First-principles data

r2SCAN run on Ta5S2 (No. 139) finished: density = 13.24 g/cm³, crystal binding energy relative to isolated atoms = 7.12 eV per atom, electronic density of states at the Fermi level N(E_F) = 0.442 per eV per atom